First-principles data

1. Hf2InB2 [Cmmm, #65]: PET-MAD-S 1.6 (machine-learned potential) (remark: doubtful: it relaxed to a cell whose proportions differ from the given one's by over 8%) isotropic shear modulus μ (Hill approximation) 57.60 GPa, Hill Young's modulus EH 148.2 GPa, νH 0.286, vL (polycrystal) 4.226 km/s, transverse elastic wave velocity in the polycrystal 2.312 km/s, Debye characteristic temperature from elastic data 309.8 K
2. Hf4AlC2 [Cmcm, #63]: r2SCAN Drude plasma energy ħΩ_p 3.61 eV, r.m.s. Fermi speed 4.53 ×10⁵ m/s, ρ0λ product 17.8 ×10⁻¹⁶ Ω m², minimum plasma frequency 2.84 eV, plasma frequency along the direction where it is highest 4.73 eV, ρ0λ along the best axis 10.9 ×10⁻¹⁶ Ω m²
3. ZrTiRu [Imma]: r2SCAN formation energy -0.49 eV atom⁻¹
4. GdIr2B2 [Fddd, #70], 193Ir Mössbauer effect: r2SCAN isomer shift at Ir nuclei with respect to a metallic Ir absorber 1.01 mm/s
5. silver indium sulfide [Pna2_1, #33]: r2SCAN electron–LO-phonon coupling constant αe 0.373, electron polaron binding energy Ep 13 meV, effective mass of the electron polaron 0.15 m_0, hole Fröhlich coupling constant 0.948, polaron binding energy for holes 33 meV, average ħω_LO 34 meV
6. HZO [I4_1md, #109]: r2SCAN electronic dielectric constant 4.90, ionic dielectric constant ε_ion 69.3, refractive index 2.21, birefringence 0.120, optical reflectivity at photon energies below Eg 0.143, electronic polarizability 9.06 Å³ per formula unit
7. HfTaVSi6 [P2], Sc substituting for Ta, 1 in 4: HSE06 density of states N(E) averaged over approximately EF ± 0.4 eV 0.242 states/eV per atom
8. Mg2NiNb2O8 [C2/c, #15]: r²SCAN+U rms vibrational amplitude of magnesium along a single axis at T = 0 K 0.050 angstrom, rms vibrational amplitude of nickel along a single axis at T = 0 K 0.040 angstrom, rms vibrational amplitude of niobium along a single axis at T = 0 K 0.032 angstrom, rms vibrational amplitude of oxygen along a single axis at T = 0 K 0.054 angstrom